First-principles data

crystal & space group & case & functional & remark & V/N [Å³ per atom] \\
\hline
AsFCl2 & Cm & - & PET-MAD-S 1.6+D3(BJ) (machine-learned potential) & doubtful: it relaxed to a cell whose proportions differ from the given one's by over 8% & 26.2 \\
BaNiPF & P4/nmm & -1.6% biaxial strain in the (001) plane & r2SCAN+SOC & - & 18.4 \\
Ti$_{3}$FeCo$_{2}$N & Fd$\bar{3}$m & - & DFT (r2SCAN) & - & 12.1 \\
LuScNAs & P2$_{1}$/m & (2+2) SL & DFT (PBEsol) & - & 16.0 \\